DFT results

DFT-r2SCAN predicts that LaZn$_3$ (R$\bar{3}$m) has a worst-axis ρ$_{0λ}$ of 15.7 ×10⁻¹⁶ Ω m².
DFT-r2SCAN predicts that Pt$_4$Zn (I4/m) has an interband part of Im ε(ω) at a photon energy of 0.5 eV of 88, an interband part of Im ε(ω) at a photon energy of 0.75 eV of 61, an interband part of Im ε(ω) at a photon energy of 1 eV of 46, an interband part of Im ε(ω) at a photon energy of 1.25 eV of 47, an interband part of Im ε(ω) at a photon energy of 1.5 eV of 49 and an interband part of Im ε(ω) at a photon energy of 2 eV of 38.